Within revPBE, Hf2ZrTiSe8 (P-42m) is found to have a conventional cell volume of 291.8 Å³ and a number of atoms in the cell of 12. Within PET-OMat-S (machine-learned potential), MgRhCu2 (P4/mmm) is found to have a unit cell volume of 54.47 Å³, a number of formula units Z of 1 and a volume per atom of 13.62 Å³. Ba2CuAl (R3m) was studied in r2SCAN, where its cell volume (hexagonal axes, 12 atoms) equals 480.7 Å³. Ag6GaGe (P-6m2) was studied in r2SCAN, where its cell volume (Z = 1) equals 137.4 Å³. Within PBE0, Ba2GdNbO6 (barium gadolinium niobate) (I4/m) is found to have a unit cell volume of 305.4 Å³ and a number of atoms in the cell of 20. Within PET-MAD-S 1.6 (machine-learned potential), Ga4Al3P3As4 (R3m) is found to have a unit cell volume (hexagonal axes, Z = 3) of 914.1 Å³ and a volume per atom of 21.76 Å³. Within PBE, TiAl (P-6m2) is found to have a volume of the conventional unit cell of 33.44 Å³ and a number of formula units Z of 1. Within r2SCAN+rVV10, CaYIn2Te4 (P2/m) is found to have a unit-cell volume of 257.0 Å³ and a number of atoms in the cell of 8. Hg2STe (Pmmn) was studied in MACE-MPA-0 (machine-learned potential), where its cell volume equals 206.7 Å³, its number of formula units Z equals 2 and its volume per atom equals 25.84 Å³. Within LDA, Se (selenium) (C2) is found to have a unit cell volume (6 atoms) of 136.8 Å³. Within r2SCAN, YAu2As2 (P-3m1) is found to have a cell volume of 107.6 Å³ and a number of formula units Z of 1. Within r2SCAN, KTi9Nb3Al2Sn2Bi2 (C2/m) is found to have a unit-cell volume of 1550 Å³ and a number of formula units Z of 4. LiSrAl3N4 (strontium lithium nitridoaluminate) (P-1) was studied in PBE+D3, where its volume of the conventional unit cell (Z = 4) equals 409.3 Å³. Within vdW-DF3-opt1, NiAs-type TiSe (P63/mmc) is found to have a unit cell volume (4 atoms) of 66.98 Å³. Within r2SCAN+rVV10, Ca3Pb5Br16 (Cm) is found to have a unit-cell volume (Z = 2) of 1709 Å³. Te7O12F4 (C2) was studied in r2SCAN+rVV10, where its unit cell volume (Z = 2) equals 693.2 Å³.